{"compound": "WMo2Te4Se2", "space_group": "P-6m2", "method": "r2SCAN+rVV10", "mean W Bader volume [Å^3]": 15.2, "mean Mo Bader volume [Å^3]": 15.7, "mean Te Bader volume [Å^3]": 31.1, "mean Se Bader volume [Å^3]": 25.5}
{"compound": "Y2InSn", "space_group": "Amm2", "method": "r2SCAN", "mean Y Bader volume [Å^3]": 18.7, "mean In Bader volume [Å^3]": 35.8, "mean Sn Bader volume [Å^3]": 38.4}
{"compound": "TbCuAl", "space_group": "P-62m", "method": "r2SCAN", "mean Tb Bader volume [Å^3]": 17.7, "mean Cu Bader volume [Å^3]": 22.7, "mean Al Bader volume [Å^3]": 16.6}
{"compound": "Rh2PtSn4", "space_group": "C2/m", "method": "r2SCAN", "mean Rh Bader volume [Å^3]": 19.4, "mean Pt Bader volume [Å^3]": 22.9, "mean Sn Bader volume [Å^3]": 20.3}
{"compound": "Cu5Au2Si", "space_group": "I4/mmm", "method": "r2SCAN", "mean Cu Bader volume [Å^3]": 11.1, "mean Au Bader volume [Å^3]": 18.1, "mean Si Bader volume [Å^3]": 13.3}
{"compound": "BiCrSe2", "space_group": "P21/m", "method": "r2SCAN+rVV10", "mean Bi Bader volume [Å^3]": 33.1, "mean Cr Bader volume [Å^3]": 10.3, "mean Se Bader volume [Å^3]": 26.8}
{"compound": "SrYAuTe2Se", "space_group": "Cmcm", "method": "r2SCAN+rVV10", "mean Sr Bader volume [Å^3]": 19.9, "mean Y Bader volume [Å^3]": 15.8, "mean Au Bader volume [Å^3]": 25.0, "mean Te Bader volume [Å^3]": 39.4, "mean Se Bader volume [Å^3]": 29.5}
{"compound": "MgPtIn4", "space_group": "Cmcm", "method": "r2SCAN", "mean Mg Bader volume [Å^3]": 8.3, "mean Pt Bader volume [Å^3]": 28.8, "mean In Bader volume [Å^3]": 24.8}
{"compound": "Mg2Pd4Cu2B", "space_group": "I4/mmm", "method": "r2SCAN", "mean Mg Bader volume [Å^3]": 5.6, "mean Pd Bader volume [Å^3]": 19.6, "mean Cu Bader volume [Å^3]": 13.8, "mean B Bader volume [Å^3]": 6.6}
{"compound": "CaHfGeO5", "space_group": "C2/c", "method": "r2SCAN", "mean Ca Bader volume [Å^3]": 12.7, "mean Hf Bader volume [Å^3]": 9.8, "mean Ge Bader volume [Å^3]": 7.8, "mean O Bader volume [Å^3]": 15.2}
{"compound": "Tl3Bi2MnSe6", "space_group": "C2/m", "method": "r2SCAN+rVV10", "mean Tl Bader volume [Å^3]": 29.0, "mean Bi Bader volume [Å^3]": 23.7, "mean Mn Bader volume [Å^3]": 12.4, "mean Se Bader volume [Å^3]": 30.1}
{"compound": "Nb9Mo", "space_group": "P21/m", "method": "r2SCAN", "mean Nb Bader volume [Å^3]": 17.6, "mean Mo Bader volume [Å^3]": 19.1}
{"compound": "TlIn2PaSe4", "space_group": "P2/m", "method": "r2SCAN+rVV10", "mean Tl Bader volume [Å^3]": 29.9, "mean In Bader volume [Å^3]": 26.0, "mean Pa Bader volume [Å^3]": 21.4, "mean Se Bader volume [Å^3]": 31.8}
{"compound": "TiGa2Al", "space_group": "I-4m2", "method": "r2SCAN", "mean Ti Bader volume [Å^3]": 11.3, "mean Ga Bader volume [Å^3]": 19.1, "mean Al Bader volume [Å^3]": 12.4}
{"compound": "Fe6SiB2", "space_group": "Immm", "method": "r2SCAN", "mean Fe Bader volume [Å^3]": 10.2, "mean Si Bader volume [Å^3]": 12.4, "mean B Bader volume [Å^3]": 8.0}
{"compound": "Rb2NpCl4F2", "space_group": "C2/m", "method": "r2SCAN+U", "mean Rb Bader volume [Å^3]": 28.4, "mean Np Bader volume [Å^3]": 17.8, "mean Cl Bader volume [Å^3]": 33.5, "mean F Bader volume [Å^3]": 18.3}
{"compound": "C3H4CdIN3S", "space_group": "P21/c", "method": "r2SCAN+rVV10", "mean Cd Bader volume [Å^3]": 20.3, "mean C Bader volume [Å^3]": 8.6, "mean N Bader volume [Å^3]": 12.9, "mean H Bader volume [Å^3]": 6.6, "mean S Bader volume [Å^3]": 31.1, "mean I Bader volume [Å^3]": 53.9}
{"compound": "C12H20Cl2PdS2", "space_group": "P-1", "method": "r2SCAN+rVV10", "mean Pd Bader volume [Å^3]": 19.3, "mean C Bader volume [Å^3]": 8.3, "mean H Bader volume [Å^3]": 6.3, "mean S Bader volume [Å^3]": 20.7, "mean Cl Bader volume [Å^3]": 30.8}
{"compound": "TaV2Te6", "space_group": "C2/m", "method": "r2SCAN+rVV10", "mean Ta Bader volume [Å^3]": 15.6, "mean V Bader volume [Å^3]": 11.5, "mean Te Bader volume [Å^3]": 33.0}
{"compound": "orthorhombic In2W3O12", "method": "r2SCAN", "mean In Bader volume [Å^3]": 11.3, "mean W Bader volume [Å^3]": 12.1, "mean O Bader volume [Å^3]": 18.7}
{"compound": "Ta2NbW3Mo6", "space_group": "Immm", "method": "r2SCAN", "mean Ta Bader volume [Å^3]": 14.7, "mean Nb Bader volume [Å^3]": 14.0, "mean W Bader volume [Å^3]": 17.6, "mean Mo Bader volume [Å^3]": 16.3}
{"compound": "CaHPO3·H2O", "space_group": "P21/c", "method": "r2SCAN+rVV10", "mean Ca Bader volume [Å^3]": 11.8, "mean H Bader volume [Å^3]": 4.3, "mean P Bader volume [Å^3]": 3.6, "mean O Bader volume [Å^3]": 16.2}
{"compound": "KCuHfF7", "space_group": "Cmcm", "method": "r2SCAN+U", "mean K Bader volume [Å^3]": 19.3, "mean Cu Bader volume [Å^3]": 9.4, "mean Hf Bader volume [Å^3]": 9.2, "mean F Bader volume [Å^3]": 13.5}
{"compound": "Zr6RhIn2", "space_group": "P-62m", "method": "r2SCAN", "mean Zr Bader volume [Å^3]": 18.9, "mean Rh Bader volume [Å^3]": 26.3, "mean In Bader volume [Å^3]": 29.2}